Mg3Te2S (space group Cc, monoclinic) / r2SCAN+D4 / computed energy band gap 2.95 eV
VZnGa2 (space group I-4m2, tetragonal), uniaxially strained by +2.4% along [001], zero transverse strain / PBEsol / computed energy band gap 0.00 eV